{"formula": "KGdTeSe", "sg": "R3m", "xc": "r2SCAN+rVV10", "energy above the convex hull [meV/atom]": 13, "cohesive energy per atom [eV/atom]": 4.42, "calculated density [g cm⁻³]": 5.20, "formation energy per atom including spin-orbit coupling [eV/atom]": -1.814}
{"formula": "C18H12N2O2", "sg": "P-1", "xc": "r2SCAN+rVV10", "energy above the convex hull [meV/atom]": 305, "cohesive energy per atom [eV/atom]": 5.35, "calculated density [g cm⁻³]": 1.50}
{"formula": "C20H22F4O6S2", "sg": "C2", "xc": "r2SCAN+rVV10", "energy above the convex hull [meV/atom]": 248, "cohesive energy per atom [eV/atom]": 4.71, "calculated density [g cm⁻³]": 1.60}
{"formula": "NaAgMnBr4", "sg": "Imma", "xc": "r2SCAN+U+rVV10", "energy above the convex hull [meV/atom]": 49, "calculated density [g cm⁻³]": 4.33}
{"formula": "RbBe2AsH2", "sg": "Cmcm", "xc": "r²SCAN", "energy above the convex hull [meV/atom]": 0.0, "cohesive energy per atom [eV/atom]": 3.05, "calculated density [g cm⁻³]": 2.93}
{"formula": "K2ZrS4", "sg": "Pbca", "xc": "r2SCAN+rVV10", "energy above the convex hull [meV/atom]": 0.0, "cohesive energy per atom [eV/atom]": 4.39, "calculated density [g cm⁻³]": 2.74}
{"formula": "NbVO4", "sg": "C2/c", "xc": "r2SCAN+U", "energy above the convex hull [meV/atom]": 78, "calculated density [g cm⁻³]": 5.65}
{"formula": "Y2Ag3BiSe6", "sg": "C2/m", "xc": "r²SCAN", "energy above the convex hull [meV/atom]": 30, "cohesive energy per atom [eV/atom]": 3.89, "calculated density [g cm⁻³]": 6.71, "formation energy per atom including spin-orbit coupling [eV/atom]": -1.008}
{"formula": "Gd[B(OH)4](SO4)·2H2O", "sg": "P21/m", "xc": "r2SCAN+rVV10", "energy above the convex hull [meV/atom]": 2, "cohesive energy per atom [eV/atom]": 4.63, "calculated density [g cm⁻³]": 3.24}
{"formula": "ZnInON", "sg": "Pmc21", "xc": "r²SCAN", "energy above the convex hull [meV/atom]": 51, "cohesive energy per atom [eV/atom]": 3.69, "calculated density [g cm⁻³]": 6.38}
{"formula": "Na2NbS3", "sg": "P-1", "xc": "r²SCAN", "energy above the convex hull [meV/atom]": 40, "cohesive energy per atom [eV/atom]": 4.23, "calculated density [g cm⁻³]": 3.29}
{"formula": "Mn2Pd3O8", "sg": "C2/m", "xc": "r2SCAN+U", "energy above the convex hull [meV/atom]": 116, "calculated density [g cm⁻³]": 6.05}
{"formula": "AgPbSeF", "sg": "P4/nmm", "xc": "r²SCAN", "energy above the convex hull [meV/atom]": 4, "cohesive energy per atom [eV/atom]": 3.45, "calculated density [g cm⁻³]": 8.45, "formation energy per atom including spin-orbit coupling [eV/atom]": -1.094}
{"formula": "KMn(PO4)2", "sg": "P-1", "xc": "r2SCAN+U", "energy above the convex hull [meV/atom]": 90, "calculated density [g cm⁻³]": 3.15}
{"formula": "SnP4O11", "sg": "Cmce", "xc": "r²SCAN", "energy above the convex hull [meV/atom]": 25, "cohesive energy per atom [eV/atom]": 5.12, "calculated density [g cm⁻³]": 2.80, "formation energy per atom including spin-orbit coupling [eV/atom]": -2.113}
{"formula": "TlH2PO3", "sg": "Pna21", "xc": "r²SCAN", "energy above the convex hull [meV/atom]": 9, "cohesive energy per atom [eV/atom]": 4.09, "calculated density [g cm⁻³]": 4.69, "formation energy per atom including spin-orbit coupling [eV/atom]": -1.400}